At the r2SCAN level, Zr2CBi (space group #194) shows an occupied Bi 6p band center relative to the Fermi level of -3.41 eV.